First-principles data

Calculations on tetragonal potassium protactinium tantalum oxide K₂PaTaO₆ (#99) with r2SCAN yield an electron effective mass of 23.00 m0.
Calculations on triclinic CaSi₂B₂O₈ (#2) with r2SCAN yield an electron effective mass of 0.97 m0.
Calculations on AlGaWO6 (P-31c) with LDA (remark: doubtful) yield an electron effective mass of 1.69 m0.
Calculations on monoclinic cesium niobium hydride Cs₃NbH₈ (#8) with r2SCAN yield an electron effective mass of 1.60 m0.
Calculations on rhombohedral Ba₂PI (#166) with r²SCAN+rVV10 yield an electron effective mass of 0.46 m0.
Calculations on tetragonal lithium strontium titanium sulfide Li₂SrTiS₄ (#121) with r2SCAN yield an electron effective mass of 3.00 m0.
Calculations on ScGa2Cl5 (C2/c) with r²SCAN+rVV10 yield an electron effective mass of 1.80 m0.
With r2SCAN, we obtain for tetragonal TiHfGe₂O₈ (#119) an electron effective mass of 5.00 m0.
Calculations on Na2LiPuBr6 (R3) with r²SCAN+rVV10 yield an electron effective mass of 43.00 m0.
With mBJ, we obtain for LiSrBi (P63/mmc) an electron effective mass of 0.39 m0.
Calculations on C26H22Br2N2O2 (P-1) with r²SCAN+rVV10 yield an electron effective mass of 5.90 m0.
With SCAN+rVV10, we obtain for rhombohedral MgCN₂ (magnesium cyanamide) (#166) ((112̄0)-plane biaxial strain: -1%) (remark: doubtful) an electron effective mass of 0.93 m0.